TiIrZnAl [F-43m], -3% uniaxial strain along [111], other dimensions held; MS0; strain energy per atom 16.56 meV per atom; uniaxial tensile stress (negative in compression) -11.75 GPa
Be2STe [I-42d], +2.4% biaxial strain in the (001) plane; PBEsol; strain energy per atom 7.941 meV per atom; average in-plane normal stress (+ tensile, − compressive) 2.895 GPa
BaSrO2 [P-6m2, no. 187], under uniaxial strain of -1% in the [11-20] direction; PBEsol; strain energy per atom 0.626 meV per atom; uniaxial tensile stress (negative in compression) -0.999 GPa
Al2InGa2As5 [Cm, no. 8], ε_biax = +1.2% in the (010) plane; r²SCAN; strain energy per atom 3.208 meV per atom; average in-plane normal stress (+ tensile, − compressive) 1.772 GPa
Nb2AlW12 [I4/m, no. 87], applied [110]–[001] shear of +1.5%; PET-MAD-S 1.6 (machine-learned potential); strain energy per atom 1.227 meV per atom; shear stress σs 1.669 GPa
InAlP2 [P-4m2, no. 115], ε_biax = +3% in the (001) plane; r²SCAN; strain energy per atom 13.94 meV per atom; average in-plane normal stress (+ tensile, − compressive) 3.165 GPa
Mg3ZnSe4 [Amm2, no. 38], ε_biax = +1% in the (010) plane; r²SCAN; strain energy per atom 1.304 meV per atom; average in-plane normal stress (+ tensile, − compressive) 0.783 GPa
chalcopyrite ZnSnSb2, under uniaxial strain of +1.5% in the [100] direction; r²SCAN+SOC; strain energy per atom 1.040 meV per atom; uniaxial tensile stress (negative in compression) 0.722 GPa
PdPtCu2O4 [P2/m, no. 10], uniaxial [001] strain of -3%, laterally clamped; PBEsol (remark: doubtful); strain energy per atom 16.80 meV per atom
chalcopyrite AgGaS2 [I-42d], +1.5% uniaxial strain along [001]; PBEsol; strain energy per atom 0.544 meV per atom; uniaxial tensile stress (negative in compression) 0.565 GPa
CsAgS3 [C2/c, no. 15], under biaxial strain of +2% in the (001) plane, other dimensions fixed; PET-OMat-S (machine-learned potential); strain energy per atom 1.754 meV per atom; average in-plane normal stress (+ tensile, − compressive) 0.426 GPa
Al3P2As [Imm2], +1.6% biaxial strain in the (001) plane, other dimensions held; GFN1-xTB (tight binding); strain energy per atom 5.045 meV per atom; average in-plane normal stress (+ tensile, − compressive) 2.256 GPa
Cd2SnO4 [Pbam, no. 55], under biaxial strain of +2.4% in the (100) plane, other dimensions fixed; r²SCAN; strain energy per atom 14.63 meV per atom; average in-plane normal stress (+ tensile, − compressive) 7.235 GPa
GeC [R-3m, no. 166], under biaxial strain of +3% in the (10-10) plane, other dimensions fixed; GFN1-xTB (tight binding); strain energy per atom 24.98 meV per atom; average in-plane normal stress (+ tensile, − compressive) 9.502 GPa
AgAlO2 [P63/mmc, no. 194], under uniaxial strain of +3% in the [0001] direction; r²SCAN; strain energy per atom 14.08 meV per atom; uniaxial tensile stress (negative in compression) 13.23 GPa
β-InSe, under uniaxial strain of -0.5% in the [11-20] direction; r²SCAN+D4; strain energy per atom 0.144 meV per atom; uniaxial tensile stress (negative in compression) -0.309 GPa